Computed values

Calculations on cubic Cd3In (space group Pm-3m) with PBEsol with the coupling to phonons yield a Sommerfeld coefficient γ of 5.18 mJ/(mol K²).
Calculations on cubic La6YTh (space group Fm-3m) with PBEsol with the coupling to phonons yield a Sommerfeld coefficient γ of 100.75 mJ/(mol K²).
Calculations on tetragonal Sc2Tc (space group I4/mmm) with PBEsol with the coupling to phonons yield a Sommerfeld coefficient γ of 14.33 mJ/(mol K²).
With PBEsol with the coupling to phonons, we obtain for orthorhombic ZrTiN (space group Cmmm) a Sommerfeld coefficient γ of 5.38 mJ/(mol K²).
With PBEsol with the coupling to phonons, we obtain for hexagonal ReOs3 (space group P6_3/mmc) a Sommerfeld coefficient γ of 6.72 mJ/(mol K²).
With PBEsol with the coupling to phonons, we obtain for tetragonal AcTh2 (space group I4/mmm) a Sommerfeld coefficient γ of 24.94 mJ/(mol K²).
With PBEsol with the coupling to phonons, we obtain for tetragonal LaRuGeO (space group P4/nmm) a Sommerfeld coefficient γ of 6.78 mJ/(mol K²).
With PBEsol with the coupling to phonons, we obtain for cubic ScRhSb (space group F-43m) a Sommerfeld coefficient γ of 9.28 mJ/(mol K²).
With PBEsol with the coupling to phonons, we obtain for cubic Sc3BSb (space group Pm-3m) a Sommerfeld coefficient γ of 7.67 mJ/(mol K²).
With PBEsol with the coupling to phonons, we obtain for Heusler Ru2TiAl (space group Fm-3m) a Sommerfeld coefficient γ of 13.03 mJ/(mol K²).
With PBEsol with the coupling to phonons, we obtain for tetragonal TcSn2 (space group I4/m) a Sommerfeld coefficient γ of 4.00 mJ/(mol K²).
With PBEsol with the coupling to phonons, we obtain for hexagonal SrAuBi (space group P6_3mc) a Sommerfeld coefficient γ of 0.33 mJ/(mol K²).
Calculations on GaBr (space group P-3m1) with PBEsol with the coupling to phonons yield a Sommerfeld coefficient γ of 1.70 mJ/(mol K²).
With PBEsol with the coupling to phonons, we obtain for tetragonal Ca3Cu2N3 (space group I4/mmm) a Sommerfeld coefficient γ of 11.93 mJ/(mol K²).
Calculations on tetragonal Sr2InGe2 (space group P4/mbm) with PBEsol with the coupling to phonons yield a Sommerfeld coefficient γ of 10.03 mJ/(mol K²).
With PBEsol with the coupling to phonons, we obtain for hexagonal BaAlGe (space group P6_3/mmc) a Sommerfeld coefficient γ of 7.91 mJ/(mol K²).